{"compound": "ZrB12", "space_group": "Fm-3m", "method": "BLYP", "cell volume [Å³]": 413.4, "number of atoms in the cell": 52}
{"compound": "Fr2YInI6", "space_group": "Fm-3m", "method": "PET-MAD-S 1.6 (machine-learned potential)", "cell volume [Å³]": 2035, "number of formula units Z": 4}
{"compound": "Ir2Rh3Pt2", "space_group": "C2/m", "method": "BEEF-vdW", "cell volume [Å³]": 207.3, "number of atoms in the cell": 14, "volume per atom [Å³]": 14.81}
{"compound": "In2P2Se3S5", "space_group": "P2", "method": "HSE06+D3", "cell volume [Å³]": 585.1, "number of formula units Z": 2}
{"compound": "CsLiCa2Re2O10", "space_group": "P21", "method": "r²SCAN", "cell volume (32 atoms) [Å³]": 488.6, "volume per atom [Å³]": 15.27}
{"compound": "Cd2HgSe2Te", "space_group": "Imm2", "method": "r²SCAN", "cell volume (Z = 2) [Å³]": 372.6}
{"compound": "Zn2ScInAl2O8", "space_group": "C2/m", "method": "r²SCAN", "cell volume (28 atoms) [Å³]": 303.8, "volume per atom [Å³]": 10.85}
{"compound": "SrNiMnN2", "space_group": "Pmmn", "method": "r²SCAN", "cell volume [Å³]": 155.8, "number of atoms in the cell": 10}
{"compound": "In8P7As", "space_group": "Cm", "method": "GFN1-xTB (tight binding)", "cell volume [Å³]": 857.0, "number of formula units Z": 2}
{"compound": "TiPd2Zn", "space_group": "Fm-3m", "method": "PET-OMAD-S (machine-learned potential)", "cell volume (16 atoms) [Å³]": 231.1}
{"compound": "CsKLaBiSe4", "space_group": "P2/m", "method": "TM", "cell volume [Å³]": 265.1, "number of atoms in the cell": 8, "volume per atom [Å³]": 33.13}
{"compound": "K2Ge2H4ICl", "space_group": "Pm", "method": "r²SCAN", "cell volume [Å³]": 236.7, "number of atoms in the cell": 10}